Simulation summary

At the r²SCAN level, Sn$_{4}$Pd$_{4}$Ca$_{3}$ (Immm, #71) shows a volume of the conventional unit cell of 509.5 Å³, a number of atoms in the cell of 22 and a volume per atom of 23.16 Å³.